Computed values

r2SCAN+rVV10 run on Ba1 Br6 Hg2 [C2/c] finished: nearest-neighbour bond length d(Hg–Br) = 2.50 Å, nearest-neighbour bond length d(Ba–Br) = 3.27 Å
r2SCAN meta-GGA run on Al3 Cu1 Ga4 La2 [P4̄m2] finished: 5d-projected local density of states at the Fermi level per eV per lanthanum atom = 0.31, 4f-projected local density of states at the Fermi level per eV per lanthanum atom = 0.097, 3d-projected local density of states at the Fermi level per eV per copper atom = 0.062, 4s-projected local density of states at the Fermi level per eV per gallium atom = 0.039, 4p-projected local density of states at the Fermi level per eV per gallium atom = 0.18, 3p-projected local density of states at the Fermi level per eV per aluminum atom = 0.12
r2SCAN meta-GGA run on Fe2 Si1 Ti1 [Fm3̄m] finished: average QTAIM charge of Fe = -0.57 e, average QTAIM charge of Ti = 1.35 e, average QTAIM charge of Si = -0.21 e
r2SCAN meta-GGA run on Cu4 Mg1 Sn3 Sr2 [P4̄m2] finished: 3d-projected electron count per Cu site in the occupied bands = 9.8, DOS-weighted average of E − E_F over occupied Cu 3d states = -3.14 eV, 5s-projected electron count per Sn site in the occupied bands = 1.6, DOS-weighted average of E − E_F over occupied Sn 5s states = -7.50 eV, 5p-projected electron count per Sn site in the occupied bands = 3.7, DOS-weighted average of E − E_F over occupied Sn 5p states = -2.47 eV